Computed values

According to DFT-r2SCAN, a neutral titanium self-interstitial in tetragonal HfTi₄N₄ in No. 87 (36-site supercell) has a maximum displacement of a host atom from its unrelaxed position of 0.517 Å.
According to DFT-r2SCAN, neutral carbon in an interstitial position in hexagonal MgNi in No. 194 (36-site supercell) has a maximum displacement of a host atom from its unrelaxed position of 0.414 Å.
According to DFT-r2SCAN, a neutral O interstitial in Ba2MgF6 in P-3m1 (27-atom cell) has a maximum displacement of a host atom from its unrelaxed position of 1.015 Å.
According to DFT-r2SCAN, a neutral calcium self-interstitial in orthorhombic LiCaSb in No. 62 (24-site supercell) has a maximum displacement of a host atom from its unrelaxed position of 2.096 Å.